First-principles data

compound & space group & case & method & remark & ΔEf [eV] \\
\hline
Sn2S3Te & P3m1 & neutral S vacancy (site 3 of 3), 24-atom cell, from the pure elements & rev-vdW-DF2 & doubtful: it includes the strain energy of another functional's geometry & 1.7 \\
TaAlBa₂O₆ & Fm3̄m & neutral oxygen vacancy defect (Vac(O)), O-rich & r2SCAN & - & 7.0 \\
Sn₃ZrS₈ & R3̄m & neutral tin vacancy defect (Vac(Sn)), 24-atom supercell, referenced to the pure elements & PET-MAD-S 1.6 (machine-learned potential) & - & 3.0 \\
TaNbO5 & Pm & neutral O vacancy (next to 2 Nb and 1 Ta), 28-atom cell, from the pure elements & MACE-MPA-0 (machine-learned potential) & doubtful & 5.1 \\